DFT results

intermetallic YVFe11 (space group Imm2) by r2SCAN → magnetization M 1.92 μB/atom
GaInAl2N4 (gallium indium aluminum nitride) (space group C2/m) by SCAN+rVV10 → V/N 9.6 Å³/atom
TiSn7O16 (titanium tin oxide) (space group Immm) by HSE06 → calculated fundamental gap including spin–orbit effects 3.39 eV
Eu3Pt7B2 (europium platinum boride) (space group R-3m) by r2SCAN → distance between the nearest platinum and boron atoms 2.17 Å, Pt–Pt nearest-neighbor distance 2.75 Å, distance between the nearest europium and platinum atoms 3.16 Å
Cu9Ta10F60 (copper tantalum fluoride) (space group P-1) by r²SCAN+U → decomposition energy ΔE_d (compound minus competing phases) 22 meV/atom, electronic density of states at the Fermi level N(E_F) 0.14 per eV per atom
ScFeGe (space group P-62m) by r2SCAN → formation energy -0.57 eV atom⁻¹
ferroelectric orthorhombic HfO2, La substituting for Hf (La(Hf)) by r2SCAN (remark: the host may rearrange around La_Hf(+1); the host may rearrange around La_Hf(+2)) → transition level ε(2+/+) measured from the VBM -0.21 eV
VFeRuSi (vanadium iron ruthenium silicide) (space group F-43m) by r2SCAN → largest sphere-integrated spin magnetisation 1.91 μ_B